[DFT-r2SCAN] FeSi (space group Pm-3m), -2% biaxial strain in the (111) plane: lowest optical phonon at the zone centre (negative if imaginary) = 297.7 cm⁻¹
[r²SCAN+U+rVV10] Rb₄MnBr₆ (space group No. 167): elastic constant (C11) = 28.1 GPa, elastic constant (C12) = 11.4 GPa, elastic constant (C13) = 10.0 GPa, elastic constant (C33) = 36.1 GPa, elastic constant (C44) = 10.9 GPa, elastic constant (C14) = -0.6 GPa
[r²SCAN+U] NiZrF₆ (space group No. 148): shear modulus = 25.1 GPa, Young's modulus = 46.4 GPa, Poisson ratio = -0.08, density = 3.81 g/cm³, hydrostatic bulk modulus = 8.7 GPa, universal anisotropy index = 4.9
[r²SCAN+U] Sr₂ZrWO₆ (space group No. 2): field gradient Vzz (Sr) = -4.11 ×10²¹ V/m², field gradient's asymmetry (Sr) = 0.23, quadrupole coupling size (Sr) = 30.3 MHz, highest NQR line (Sr) = 5.04 MHz, field gradient Vzz (Zr) = -2.42 ×10²¹ V/m², field gradient's asymmetry (Zr) = 0.03